Computed values

[rVV10] trigonal VMoSTe3 in P3m1: volume of the conventional unit cell = 146.2 Å³, number of formula units Z = 1
[DFT (r2SCAN)] Mn4ZnGaN2 in P-6m2: cell volume (Z = 1) = 90.72 Å³